First-principles data

Cr3 Li2 Ni1 O8 (R3̄m, no. 166) by r2SCAN+U => conventional cell volume (hexagonal axes, 42 atoms) 413.7 Å³
fluorite-type lanthanum dihydride (Fm3̄m, no. 225) by r2SCAN+D4 => volume of the unit cell (Z = 4) 179.0 Å³
Tl4Ta2S11 (P-1) by PBE+D3 (remark: D3 may have made this false) => cell volume V 896.9 Å³, number of atoms in the cell 34
stishovite (SiO2) (P42/mnm) by RPBE+D3 => unit cell volume (Z = 2) 48.01 Å³
Al3GaGe2O10 (Cm) by GGA-PBEsol => volume of the unit cell (32 atoms) 325.8 Å³
full-Heusler Ru₂MnGe by r²SCAN => volume of the conventional unit cell 213.0 Å³, number of formula units Z 4
Mg16 P16 Pt1 Sr7 (Cm, no. 8) by GGA-PBEsol => unit cell volume 1808 Å³, number of atoms in the cell 80, volume per atom 22.60 Å³
Ge1 Pt6 Si2 (P31m, no. 157) by GGA-PBEsol => volume of the conventional unit cell 132.3 Å³, number of formula units Z 1
Ir4ZnAl3 (Pmmm) by r²SCAN => unit-cell volume (Z = 1) 107.3 Å³
Ba1 O6 Re1 Sr1 Ti1 (P4/nmm, no. 129) by r²SCAN => cell volume V (Z = 2) 252.0 Å³, volume per atom 12.60 Å³
Ga1 In1 O4 Sr1 (P1̄, no. 2) by r²SCAN => conventional cell volume 196.1 Å³, number of atoms in the cell 14
Pd2Ni3 (R-3m) by MACE-MPA-0 (machine-learned potential) => volume of the conventional unit cell (hexagonal axes) 194.0 Å³, number of atoms in the cell 15